Simulation summary

PET-OMat-S+D3(BJ) (machine-learned potential) gives Ga2Al3As5 (I-4m2) a unit-cell volume (20 atoms) of 456.8 Å³ and a volume per atom of 22.84 Å³.
PET-OMat-S (machine-learned potential) gives SrCoPdO6 (P312) a unit-cell volume (Z = 1) of 120.6 Å³ and a volume per atom of 13.40 Å³.
PET-MAD-S 1.6 (machine-learned potential) gives Mg2Hg5STe6 (Cm) a unit-cell volume (Z = 2) of 936.7 Å³.
r2SCAN+U predicts that Rb2AgPuCl6 (I4/m) has a unit-cell volume (20 atoms) of 609.8 Å³ and a volume per atom of 30.49 Å³.